First-principles data

formula  space group  functional  electrons per atom (filled shells, Ir 5d)  band centre from the Fermi level (filled shells, Ir 5d) [eV]  electrons per atom (filled shells, Al 3p)  band centre from the Fermi level (filled shells, Al 3p) [eV]
monoclinic Al9Ir2  P21/c  r2SCAN meta-GGA  8.2  -3.91  2.1  -4.16